Calculated properties

[r2SCAN and r2SCAN+rVV10] tetragonal BeMgTe₂ (I-42d): highest LO frequency of the IR-active modes = 453 cm^-1
[HSE06 + SOC] Ag2InBSe4 (I-4): undoped Seebeck coefficient at 900 K in the density-of-states scattering model = -790 uV/K
[DFT (r2SCAN)] triclinic magnesium pyroborate: magnetization M = 0.00 μB per atom
[DFT (r2SCAN)] L12 Ni₃Mn, Ba at infinite dilution (remark: it replaces Mn): solution energy referenced to the solute chemical potential at saturation = 4.21 eV, volume change ΔV = 15.5 Å³ per solute atom
[DFT (r2SCAN)] monoclinic FeNi₂Se₄ (C2/m) (remark: metallic, and in good metals electrons carry most of the heat): bulk/shear modulus ratio = 1.98, vl = 4.21 km/s, transverse sound velocity = 2.31 km/s, average sound velocity = 2.58 km/s, Debye temperature = 294 K, amorphous limit of the lattice thermal conductivity = 0.72 W/(m K)
[r2SCAN+rVV10] amorphous B₀.₆₉Si₀.₂₃Ca₀.₀₈O₁.₅₇₅ (remark: a learned potential made the glass): mean Born effective charge (BEC) on boron atoms = 2.23 e, mean Born effective charge (BEC) on calcium atoms = 2.39 e, mean Born effective charge (BEC) on oxygen atoms = -1.58 e, mean Born effective charge (BEC) on silicon atoms = 3.27 e
[r2SCAN+rVV10 shifted to the HSE06 gap] tetragonal plutonium pentafluoride (I4/m): ordinary index no at 589 nm (E ⊥ c) = 1.74, RI at 589 nm (along c) = 1.56
[hybrid DFT (HSE06)] triclinic HfAgLiBa₂S₅ (P-1) (remark: doubtful: it includes the strain energy of another functional's geometry): Ba₂Li₂HfS₅–Ba₂Ag₂HfS₅ mixing energy (C2/m endmembers as reference) = -3.230 meV/atom
[r2SCAN and r2SCAN+rVV10] trigonal ordered MoSe₁.₅S₀.₅ (P3m1) (remark: signs depend on the cell's orientation): linear electrooptic coefficient r33 (electronic only) = 2.30 pm/V, linear electrooptic coefficient r22 (electronic only) = 0.08 pm/V, linear electrooptic coefficient r51 (electronic only) = 0.05 pm/V, linear electrooptic coefficient r13 (electronic only) = 0.02 pm/V
[r2SCAN + SOC] monoclinic AuRbBr₃ (C2/m), mobile electrons (remark: The undoped crystal's own electrons and holes change the coefficient by 10 μV/K or more up to 10¹⁹ per cm³ at 600 K and up to 10¹⁹ at 900 K, and the second set's often at heavier doping and lower temperature too. Those values hang on the gap, and on giving electrons and holes the same relaxation time. r2SCAN usually makes a gap too narrow. HSE06 gives these bands a gap of 0.76 eV): Seebeck coefficient S at T = 300 K and doping concentration 1e+18 cm⁻³ = -446 uV/K, Seebeck coefficient S at T = 300 K and doping concentration 1e+19 cm⁻³ = -248 uV/K, Seebeck coefficient S at T = 300 K and doping concentration 1e+20 cm⁻³ = -69 uV/K, Seebeck coefficient S at T = 300 K and doping concentration 1e+21 cm⁻³ = -21 uV/K
[r2SCAN + SOC] tetragonal MgKSb (P4/nmm): intrinsic electrical conductivity in the a direction divided by the relaxation time at 900 K = 0.00062 ×10¹⁸ per Ω m s, intrinsic σ/τ along c at 900 K = 7e-05 ×10¹⁸ per Ω m s
[DFT (r2SCAN)] hexagonal Ta₃RuS₆ (P6₃22): interband contribution to ε2 at 3 eV = 8.7, interband contribution to ε2 at 5 eV = 9.4